DFT results

1. alpha-GaN, calcium on the gallium site neighboring lithium on the gallium site: DFT (r2SCAN) metastable (-1/-2) CTL above the VBM 0.61 eV
2. Cu₂MgSiTeSe₃ (#8): DFT (r2SCAN) highest electromechanical coupling k² in the thickness-shear mode 0.6 %, largest thin-film piezoelectric coefficient e31,f 0.21 C m⁻², largest piezoelectric energy harvesting (PEH) figure of merit 0.5 GPa
3. LiCm₂RuO₆ (#14): DFT (r2SCAN) Vzz at the Li nucleus -0.097 ×10²¹ V/m², quadrupole asymmetry parameter for lithium 0.56, absolute value of the nuclear quadrupole coupling constant of lithium 0.094 MHz, max. NQR freq. (Li) 0.049 MHz, Vzz at the Ru nucleus 1.57 ×10²¹ V/m², quadrupole asymmetry parameter for ruthenium 0.45
4. WSe2 (P-6m2): r²SCAN+rVV10 (remark: elastically unstable) density ρ 8.39 g/cm³; vs observed: WSe2 (hexagonal, P63/mmc): density = 9.2 g/cm³ (298 K)
5. rhombohedral Ba₂NF(10-14)/cubic Si(110) heterostructure, fit 2: r²SCAN+rVV10 with HSE06 band edges band offset VBM(Ba₂NF) − VBM(Si) -0.204 eV, band offset CBM(Ba₂NF) − CBM(Si) 0.519 eV
6. MgS₂O₆·6H₂O (#2): r²SCAN+rVV10 shifted to the HSE06 gap refractive index extrapolated to infinite wavelength 1.49, electronic part of the relative permittivity (εel) 2.23, n(589 nm) 1.50, long-wavelength Δn 0.026, birefringence (λ = 589 nm) 0.024, Abbe number Vd 64
7. Ni₂₁InB₂₀ (#221): DFT (r2SCAN) root-mean-square displacement of Ni along one axis at 0 K 0.041 Å, root-mean-square displacement of In along one axis at 0 K 0.044 Å, root-mean-square displacement of B along one axis at 0 K 0.055 Å
8. Tm5Ge3C (P63/mcm): DFT (r2SCAN) unscreened Drude plasma frequency ħω_p 2.09 eV, smallest eigenvalue of the unscreened plasma frequency tensor 1.25 eV, lowest plasmon energy 15.84 eV, solar absorptance of an opaque sample 53 %, light transmittance τv of a 10 nm layer 30 %, energy width ΔE of the hyperbolic window 0.00 eV
9. SrZrF₆ (#67), chromium on the zirconium site, in the growth that favours it most: r²SCAN with HSE06 band edges formation energy at the VBM for charge state +2 -1.71 eV, formation energy at the VBM for charge state +1 -0.68 eV, formation energy at the VBM for charge state 0 1.36 eV, formation energy at the VBM for charge state -1 5.17 eV, formation energy at the VBM for charge state -2 11.91 eV
10. Tl₂GeBr₃Cl₂I (#8), on the lattice of Cs2GeBr3Cl2I: DFT-PBEsol computed Eg^dir 0.886 eV
11. tetragonal CsO₂: revPBE+D3 unit-cell edge length a 4.497 Å, unit-cell parameter c 7.431 Å; vs observed: a = 6.29 Å (CaC2 type, larger face-centred tetragonal cell)
12. TiGeO₄ (#65), +1.5% uniaxial strain along [001]: DSH computed VBM–CBM gap 3.68 eV
13. Li5VO(PO4)2 (Ibam): hybrid DFT (HSE06) largest sphere-integrated V moment magnitude 1.53 Bohr magnetons
14. SrLaMgTaO₆ (#7): DFT (r2SCAN) (remark: signs depend on the cell's orientation) piezoelectric stress coefficient e31 0.04 C m⁻², piezoelectric stress coefficient e32 -0.13 C m⁻², piezoelectric stress coefficient e33 -0.19 C m⁻², piezoelectric stress coefficient e35 -0.04 C m⁻²
15. VSnS₄ (#13): rVV10 (remark: doubtful: differences from other cells or methods may come from unequal k-meshes, smearings or other settings) spin polarization near the Fermi level 64.47 %
16. Zr3S3SeTe2 (Cm), +3% biaxial strain in the (001) plane: DFT (r2SCAN) computed Eg^dir 0.595 eV
17. YB6 (Pm-3m): hybrid DFT (HSE06) formation energy from the elements -0.43 eV atom⁻¹
18. InB₄O₇ (#31): DFT (r2SCAN) conduction-band density-of-states effective mass 8.1 m_0, Nc at 300 K 5.8e+20 per cm³, gap to the next-higher conduction band in the same spin channel 0.00 eV, mh* 10 m_0, density of states effective mass of holes 13 m_0, VB effective density of states at 300 K 1.2e+21 per cm³
19. NiScIO₆ (#163): DFT (r2SCAN) formation energy from the elements -1.41 eV atom⁻¹
20. SrNiIrO6 (P312): r²SCAN+U Pugh's ratio B/G 2.32, longitudinal speed of sound 5.36 km/s, transverse speed of sound 2.81 km/s, Debye velocity 3.14 km/s, ΘD 396 K, lower limit of lattice thermal conductivity 1.1 W/(m·K)
21. (110) Hg₂P₃Cl surface (#15), P-terminated, with Hg beneath, from the bulk band edges: hybrid DFT (HSE06) surface ionization potential (IP) 5.90 eV
22. Ba₄CuAu₃ (#187): DFT (r2SCAN) mean atomic volume 40.2 Å³ per atom
23. trigonal MgO₂H₂(0001)/cubic ZnSe(110) heterostructure: r²SCAN+rVV10 with HSE06 band edges band offset VBM(MgO₂H₂) − VBM(ZnSe) 0.494 eV, band offset CBM(MgO₂H₂) − CBM(ZnSe) 4.70 eV
24. GdRuGa₃ (#221): DFT (r2SCAN) mean atomic volume 17.6 Å³ per atom
25. SnGe4C (I-4m2), at 3 GPa: HISS lowest zone-center optical phonon frequency (negative if imaginary) 62.85 cm⁻¹
26. Sr₄Ag₃In (#25): DFT (r2SCAN) Ag–Ag nearest-neighbor distance 2.91 Å, shortest Ag–In bond length 2.94 Å, shortest Sr–Ag bond length 3.31 Å, shortest Sr–In bond length 3.41 Å
27. ZnGa₃ (#221): DFT-PBEsol bulk modulus B 65 GPa
28. ZrVGe (P4/nmm): DFT (r2SCAN) maximum integrated spin magnetization within an atomic sphere 0.94 Bohr magnetons
29. MgNiAl (#62): DFT (r2SCAN) ε1 at 633 nm -9.9, Im(ε) at 633 nm 18
30. Ti3O5 (Cmcm): DFT (r2SCAN) second-highest principal plasma energy divided by the highest 0.70, flat-surface solar absorptance 73 %, Q_LSP (−ε′/ε″) at 555 nm 0.00, power reflection coefficient at 555 nm 6 %, difference in reflectivity between polarization directions at a wavelength of 555 nm 7 points
31. Cs2Pb2TeS2 (C2/m): r²SCAN+rVV10 energy above the hull (EAH) 96 meV per atom, E_coh per atom 3.19 eV atom⁻¹, density ρ 5.02 g/cm³, formation energy E_f calculated with spin–orbit coupling (SOC) -0.795 eV atom⁻¹
32. zinc-blende BP (F-43m): AFQMC E_coh per atom 5.264 eV atom⁻¹; vs observed: cohesive energy = 5.04 eV per atom (heats of formation)